First-principles data

At the r2SCAN+rVV10 level, Ag2CdP2S6 [C2/c] shows a me* at 3° from the ab-plane normal of 1.6 m_e and a conduction-band effective mass normal to that direction of 0.21 m_e.
At the r2SCAN meta-GGA level, CdZn2F6 [C2/m] shows an effective electron mass in the b direction of 0.46 m_e, an electron effective mass at 10° from the c axis of 0.47 m_e and an electron mass in a direction 10° away from the perpendicular to the b–c plane of 0.51 m_e.
At the r2SCAN+rVV10 level, C15H10F2N2O5 [Pc] shows a me* (10° from [100]) of 1.2 m_e and a me* at 10° from the ab-plane normal of 14 m_e.
At the r2SCAN+rVV10 level, Sn2SeS [P2_1/m] shows an effective electron mass in the b direction of 0.22 m_e, a me* (4° from [100]) of 0.23 m_e and a me* at 4° from the ab-plane normal of 0.59 m_e.
At the r2SCAN+rVV10 level, C13H17N3O4 [P-1] shows an effective mass of electrons at an angle of 6° to the crystallographic b axis of 28 m_e.
At the r2SCAN+U level, CaCdCoF6 [P-31c] shows an effective mass of electrons in the (001) plane of 0.55 m_e and an effective electron mass in the c direction of 0.56 m_e.
At the r2SCAN+rVV10 level, Ba2U(SH)S4 [Cmc21] shows a me*[100] of 6.5 m_e and an effective electron mass in the c direction of 11 m_e.
According to r2SCAN+rVV10, CsAuPuTe3 [P2_1/m] has an effective electron mass in the b direction of 2.5 m_e, a me* (2° from [100]) of 6.5 m_e and a me* at 2° from the ab-plane normal of 45 m_e.
At the r2SCAN+rVV10 level, Ba6RhAs2Cl3 [C2/m] shows a me* (8° from [101]) of 2.2 m_e, a me* (8° from [10−1]) of 3.3 m_e and an effective electron mass in the b direction of 6.3 m_e.
According to r2SCAN+rVV10, CaY2Te4 [Imma] has an effective electron mass in the b direction of 0.26 m_e, a me*[100] of 0.28 m_e and an effective electron mass in the c direction of 1.9 m_e.
According to r2SCAN meta-GGA, Li2IrCl6 [Pnnm] has an effective electron mass in the c direction of 1.3 m_e, a me*[100] of 2.4 m_e and an effective electron mass in the b direction of 2.5 m_e.
According to r2SCAN+rVV10, C10H14N2NiO6 [P2_1] has a me*[100] of 2.7 m_e.
At the r2SCAN meta-GGA level, ZrO2 [Pnma] shows an effective electron mass in the b direction of 0.69 m_e, a me*[100] of 5.2 m_e and an effective electron mass in the c direction of 8.8 m_e.
At the r2SCAN meta-GGA level, Na6P4O10·4H2O [P-1] shows a me* at 18° from the ab-plane normal of 1.9 m_e, an effective mass of electrons at an angle of 9° to the crystallographic b axis of 21 m_e and an electron mass in a direction 28° away from the perpendicular to the b–c plane of 44 m_e.
According to r2SCAN+rVV10, Cs2MnNp2S6 [C2/m] has a me*[100] of 17 m_e and an effective electron mass in the b direction of 20 m_e.
At the r2SCAN meta-GGA level, Sr2(OH)2IBr [Cm] shows a me* (4° from [10−1]) of 0.38 m_e and a conduction-band effective mass normal to that direction of 0.36 m_e.
At the r2SCAN+rVV10 level, C2H6O2N4 [P21/c] shows an electron mass in a direction 3° away from the perpendicular to the b–c plane of 1.1 m_e, an effective electron mass in the b direction of 4.3 m_e and an electron effective mass at 3° from the c axis of 11 m_e.
At the r2SCAN+rVV10 level, Ba4TeSe2S [Imma] shows a me*[100] of 0.42 m_e, an effective electron mass in the b direction of 0.42 m_e and an effective electron mass in the c direction of 0.52 m_e.
According to r2SCAN+rVV10, KCdGeBr5 [C2/c] has a me* at 2° from the ab-plane normal of 0.44 m_e, an effective electron mass in the b direction of 0.77 m_e and a me* (2° from [100]) of 0.93 m_e.
According to r2SCAN meta-GGA, Bi2MoO6 [Pbca] has an effective electron mass in the b direction of 0.23 m_e and a me*[100] of 0.31 m_e.
At the r2SCAN+rVV10 level, CsSnIF2 [Pm] shows an electron effective mass at 8° from the c axis of 0.34 m_e, an effective electron mass in the b direction of 2.3 m_e and an electron mass in a direction 8° away from the perpendicular to the b–c plane of 7.4 m_e.
At the r2SCAN+U level, Cu2NiTaO6 [P1] shows an effective electron mass in the c direction of 2.1 m_e, an electron mass in a direction 13° away from the perpendicular to the b–c plane of 22 m_e and an effective electron mass at 21° to the b* axis of 30 m_e.
According to r2SCAN+U+rVV10, RbHgMnBr5 [C2/c] has an electron effective mass at 17° from the c axis of 0.46 m_e, an effective electron mass in the b direction of 0.72 m_e and an electron mass in a direction 17° away from the perpendicular to the b–c plane of 0.80 m_e.
At the r2SCAN meta-GGA level, Pb2O3 [P21/c] shows a me* (30° from [100]) of 0.66 m_e, an effective electron mass in the b direction of 2.0 m_e and a me* at 30° from the ab-plane normal of 6.1 m_e.